First-principles data

Ca₂Mg₄Zn₃ (No. 12) by r²SCAN => number of electrons in occupied 3d states per Zn atom 10, normalized first moment of the occupied Zn 3d projected density of states about E_F -7.47 eV
UCo2Si2 (I4/mmm) by r²SCAN => number of electrons in occupied 6d states per U atom 3.0, normalized first moment of the occupied U 6d projected density of states about E_F -3.26 eV, number of electrons in occupied 5f states per U atom 2.8, normalized first moment of the occupied U 5f projected density of states about E_F -0.87 eV, number of electrons in occupied 3d states per Co atom 7.9, normalized first moment of the occupied Co 3d projected density of states about E_F -2.19 eV
Ac₂H₅ (No. 141) by r²SCAN => number of electrons in occupied 6d states per Ac atom 1.9, normalized first moment of the occupied Ac 6d projected density of states about E_F -4.20 eV, number of electrons in occupied 5f states per Ac atom 0.4, normalized first moment of the occupied Ac 5f projected density of states about E_F -3.89 eV, number of electrons in occupied 1s states per H atom 1.1, normalized first moment of the occupied H 1s projected density of states about E_F -4.63 eV
La2Ni3Zn2 (C2/m) by r²SCAN => number of electrons in occupied 5d states per La atom 2.4, normalized first moment of the occupied La 5d projected density of states about E_F -2.22 eV, number of electrons in occupied 4f states per La atom 0.2, normalized first moment of the occupied La 4f projected density of states about E_F -1.71 eV, number of electrons in occupied 3d states per Ni atom 8.9, normalized first moment of the occupied Ni 3d projected density of states about E_F -1.87 eV
FeRuRhSi (F-43m) by r²SCAN => number of electrons in occupied 3p states per Si atom 2.8, normalized first moment of the occupied Si 3p projected density of states about E_F -5.38 eV
dichloroquinacridone (No. 2) by r2SCAN+rVV10 => number of electrons in occupied 2p states per C atom 2.6, centroid of the occupied C 2p PDOS (E_VBM = 0) -5.54 eV, number of electrons in occupied 1s states per H atom 0.6, centroid of the occupied H 1s PDOS (E_VBM = 0) -6.79 eV, number of electrons in occupied 2p states per O atom 4.7, centroid of the occupied O 2p PDOS (E_VBM = 0) -3.71 eV
BiIn₂S₄ (No. 126) by r2SCAN+rVV10 => number of electrons in occupied 3p states per S atom 4.6, centroid of the occupied S 3p PDOS (E_VBM = 0) -2.27 eV
Nb6Co16Ge7 (Fm-3m) by r²SCAN => number of electrons in occupied 4p states per Ge atom 3.2, normalized first moment of the occupied Ge 4p projected density of states about E_F -4.62 eV
LiIrSb (No. 129) by r²SCAN => number of electrons in occupied 5d states per Ir atom 8.2, normalized first moment of the occupied Ir 5d projected density of states about E_F -3.21 eV, number of electrons in occupied 5s states per Sb atom 1.6, normalized first moment of the occupied Sb 5s projected density of states about E_F -10.13 eV, number of electrons in occupied 5p states per Sb atom 3.6, normalized first moment of the occupied Sb 5p projected density of states about E_F -3.97 eV
Ag₄Au₄Sn (No. 139) by r²SCAN => number of electrons in occupied 4d states per Ag atom 9.9, normalized first moment of the occupied Ag 4d projected density of states about E_F -4.88 eV, number of electrons in occupied 5d states per Au atom 9.8, normalized first moment of the occupied Au 5d projected density of states about E_F -4.44 eV, number of electrons in occupied 5s states per Sn atom 1.7, normalized first moment of the occupied Sn 5s projected density of states about E_F -7.60 eV
BaRuAgP (No. 129) by r²SCAN => number of electrons in occupied 3p states per P atom 3.8, normalized first moment of the occupied P 3p projected density of states about E_F -4.36 eV
TlPuCl₅ (No. 15) by r2SCAN+U => number of electrons in occupied 3p states per Cl atom 5.3, centroid of the occupied Cl 3p PDOS (E_VBM = 0) -1.60 eV
AuSc6O12 (R-3) by r²SCAN => number of electrons in occupied 5d states per Au atom 8.1, normalized first moment of the occupied Au 5d projected density of states about E_F -5.21 eV, number of electrons in occupied 3d states per Sc atom 1.2, normalized first moment of the occupied Sc 3d projected density of states about E_F -2.41 eV, number of electrons in occupied 2p states per O atom 4.9, normalized first moment of the occupied O 2p projected density of states about E_F -2.00 eV
Y4IrSe2S (Imma) by r²SCAN => number of electrons in occupied 3p states per S atom 4.7, normalized first moment of the occupied S 3p projected density of states about E_F -5.04 eV
C₁₂H₁₂ClNO₃ (No. 2) by r2SCAN+rVV10 => number of electrons in occupied 2p states per N atom 3.6, centroid of the occupied N 2p PDOS (E_VBM = 0) -6.40 eV, number of electrons in occupied 3p states per Cl atom 5.0, centroid of the occupied Cl 3p PDOS (E_VBM = 0) -3.35 eV
CsNbOBr₄ (No. 5) by r2SCAN+rVV10 => number of electrons in occupied 4p states per Br atom 5.4, centroid of the occupied Br 4p PDOS (E_VBM = 0) -1.31 eV